* CeZn (Pm-3m, cubic): r2SCAN ΔE_hull 25 meV/atom, cohesive energy 2.96 eV atom⁻¹, total DOS at the Fermi energy 1.50 per eV per atom, γ_bare 7.10 mJ/(mol K²), ρ 6.85 g cm⁻³ [measured: Sommerfeld coefficient 19 mJ/(mol K²) (CsCl type, low-temperature value, magnetically ordered state)]
* Ti4Bi2P (I4/mcm, tetragonal): r2SCAN ΔE_hull 1 meV/atom, cohesive energy 4.45 eV atom⁻¹, total DOS at the Fermi energy 0.73 per eV per atom, γ_bare 11.97 mJ/(mol K²), ρ 7.98 g cm⁻³, E_form (SOC) -0.611 eV atom⁻¹